Computed values

r²SCAN gives BaMn3S4 in Ama2 a unit-cell volume (32 atoms) of 782.4 Å³ and a volume per atom of 24.45 Å³.

r²SCAN predicts that Cs4AmF10 in C2/m has a unit cell volume (Z = 2) of 681.0 Å³ and a volume per atom of 22.70 Å³.

r2SCAN+rVV10 gives monoclinic AgCoP2Se6 in P2/c, monoclinic a volume of the conventional unit cell (Z = 2) of 445.4 Å³ and a volume per atom of 22.27 Å³.

r²SCAN gives orthorhombic In8Ge2Sb4SeS in Amm2, orthorhombic a unit-cell volume (32 atoms) of 1024 Å³.

r²SCAN gives orthorhombic W4IrPtNi2Al8 in Fmm2, orthorhombic a unit cell volume of 910.6 Å³, a number of formula units Z of 4 and a volume per atom of 14.23 Å³.

r2SCAN+U+rVV10 predicts that orthorhombic Cs2CrCl4 in Cmce, orthorhombic has a unit cell volume of 874.2 Å³ and a number of atoms in the cell of 28.

PBEsol predicts that rhombohedral LaRu2BiO6 in R32, rhombohedral has a conventional cell volume (hexagonal axes, 30 atoms) of 360.2 Å³.

rev-vdW-DF2 gives fcc Ar in Fm-3m a unit cell volume of 146.1 Å³ and a number of atoms in the cell of 4.

r²SCAN gives monoclinic Ca2CeNbN4 in P2/m, monoclinic a unit cell volume (Z = 1) of 110.0 Å³ and a volume per atom of 13.75 Å³.

MACE-MPA-0+D3(BJ) (machine-learned potential) gives rhombohedral Mg2LaTaO6 in R-3, rhombohedral a unit cell volume (hexagonal axes, 30 atoms) of 387.8 Å³.

optB86b-vdW predicts that monoclinic TaSe3 in P21/m, monoclinic has a unit cell volume (Z = 6) of 529.0 Å³.

OFR2 gives trigonal KRhTe2 in P-3m1, trigonal a unit cell volume of 109.9 Å³, a number of formula units Z of 1 and a volume per atom of 27.47 Å³.

SevenNet-l3i5 (machine-learned potential) gives Sr2AlTaO6 in P4/mcc a unit cell volume (20 atoms) of 245.6 Å³ and a volume per atom of 12.28 Å³.

revTPSS gives orthorhombic Ga2BN3 in Imm2, orthorhombic a conventional cell volume of 113.0 Å³ and a number of formula units Z of 2.

PET-MAD-S 1.6+D3(BJ) (machine-learned potential) gives tetragonal ZrSiO4 in P4/nbm, tetragonal a unit cell volume (12 atoms) of 116.1 Å³.

PET-MAD-S 1.6+D3(BJ) (machine-learned potential) gives cubic ScInBr6 in Fm-3m, cubic a cell volume V of 1188 Å³ and a number of atoms in the cell of 32.

B3LYP predicts that RbCoF3 in Pm-3m has a volume of the unit cell of 72.85 Å³ and a number of atoms in the cell of 5.

rigid-ion Morse (force field) gives rhombohedral Zn2SnSiO6 in R3, rhombohedral a unit cell volume (hexagonal axes) of 303.8 Å³ and a number of atoms in the cell of 30.

WC gives orthorhombic Al6P5As in C222, orthorhombic a unit cell volume (Z = 2) of 508.2 Å³ and a volume per atom of 21.18 Å³.

HSE06 predicts that langasite-type Sr3Ga3NbSi2O14 has a volume of the conventional unit cell (Z = 1) of 304.3 Å³.

r²SCAN predicts that Cs2GaAlSe3S in C2/c has a conventional cell volume (64 atoms) of 1996 Å³.

PBEsol predicts that rhombohedral HgGa4As4Te in R3m, rhombohedral has a cell volume V (hexagonal axes, Z = 3) of 740.9 Å³ and a volume per atom of 24.70 Å³.

r2SCANh predicts that hexagonal CsMnBr3 in P63/mmc, hexagonal has a cell volume (10 atoms) of 332.2 Å³ and a volume per atom of 33.22 Å³.

r2SCAN+rVV10 gives CeSc2I6 in C2/m a unit cell volume of 641.9 Å³ and a number of atoms in the cell of 18.

vdW-DF-cx gives hexagonal K3OBr in P63/mmc, hexagonal a unit cell volume (Z = 2) of 293.0 Å³ and a volume per atom of 29.30 Å³.

PBE+D3(BJ) predicts that BiSbTe3 in R3m has a conventional cell volume (hexagonal axes, 15 atoms) of 487.8 Å³.

HSE06+D3 gives hexagonal Pd2Ge in P-62m a conventional cell volume (Z = 3) of 127.9 Å³.

r²SCAN gives tetragonal U2Co2Sn in P4/mbm, tetragonal a volume of the conventional unit cell of 187.0 Å³ and a number of atoms in the cell of 10.

r²SCAN gives cubic BaAu4Sn in F-43m, cubic a volume of the conventional unit cell (24 atoms) of 541.9 Å³.

optB86b-vdW gives rhombohedral Zr2FePt3 in R-3m, rhombohedral (remark: doubtful) a volume of the conventional unit cell (hexagonal axes, Z = 3) of 296.2 Å³.

r2SCAN+SOC predicts that CdPbC4N4S4 in C2 (remark: doubtful: it relaxed to a cell whose proportions differ from the given one's by over 8%) has a conventional cell volume (Z = 2) of 566.8 Å³ and a volume per atom of 20.24 Å³.

PBEsol gives monoclinic AgCo2Al3 in P2/m, monoclinic a unit cell volume of 78.26 Å³, a number of formula units Z of 1 and a volume per atom of 13.04 Å³.